Ga₂Sn₄BiAs (No. 82) was studied in BEEF-vdW, where its volume equals 33.8 Å³ per atom.

Mn4GaC2As (P-6m2) was studied in r2SCAN meta-GGA, where its volume equals 11.4 Å³ per atom.

Within r2SCAN meta-GGA, La₂Pt₃ZnSn₄ (No. 115) is found to have a volume of 22.8 Å³ per atom.

Within r2SCAN meta-GGA, Mn3Pd4Ag (Pmmm) is found to have a volume of 15.1 Å³ per atom.

Within r2SCAN meta-GGA, La₂AuZnAg₂ (No. 8) is found to have a volume of 24.0 Å³ per atom.

YTiIr₂Al (No. 119) was studied in r2SCAN meta-GGA, where its volume equals 18.4 Å³ per atom.

Within MACE-MPA-0 (machine-learned potential), VRu2 (Immm) (-0.8% biaxial strain in the (100) plane) is found to have a volume of 13.7 Å³ per atom.

Within EAM (force field), Fe₂Pd₂Ni₃ (No. 12) (+0.8% biaxial strain in the (001) plane) is found to have a volume of 12.5 Å³ per atom.